Compound & Symmetry & Theory & Result \\
\hline
TaPt2Al & P4/mmm & AM05 & volume of the conventional unit cell (4 atoms) 59.89 Å³ \\
MgNi$_2$Sn$_2$ & P$\bar{3}$m1, trigonal & r2SCAN & unit cell volume (Z = 1) 86.10 Å³ \\
Hf$_3$Ir$_3$GaGe$_2$ & P$\bar{6}$2m, hexagonal & r2SCAN & unit cell volume (Z = 1) 147.2 Å³; volume per atom 16.36 Å³ \\
KIF$_4$ & Pm$\bar{3}$m, cubic & PBE & unit cell volume 488.0 Å³; number of formula units Z 3 \\
ordered Si$_{0.5}$Ge$_{0.5}$ & Cm, monoclinic & r2SCAN & volume of the conventional unit cell (12 atoms) 256.2 Å³ \\
Ti$_2$CN & P6$_3$/mmc, hexagonal & r2SCAN & cell volume (Z = 2) 79.92 Å³ \\
YNi$_2$Be$_3$ & P6/mmm, hexagonal & r2SCAN+rVV10 & cell volume 72.72 Å³; number of atoms in the cell 6; volume per atom 12.12 Å³ \\
Ti$_3$TaC$_2$ & R$\bar{3}$m, rhombohedral & LDA & unit cell volume (hexagonal axes, 36 atoms) 460.2 Å³ \\